Computed values

[an optimally tuned hybrid (PBE-based)] ZnAlSbTe [Cc]: optimally tuned α_SR = 30.7 %, spread of the WF selected for tuning = 4.34 Å²